compound & symmetry & functional & result \\
\hline
trigonal AgNiRuF₆ & P-31c, No. 163 & r²SCAN+U & electron mass (in the ab plane) 22 m_e \\
orthorhombic SrV₂O(PO₄)₂ & Pnma, No. 62 & r²SCAN+U & elastic constant (C11) 221 GPa; elastic constant (C12) 98.7 GPa; elastic constant (C13) 57.8 GPa; elastic constant (C22) 259 GPa; elastic constant (C23) 33.8 GPa; elastic constant (C33) 120 GPa \\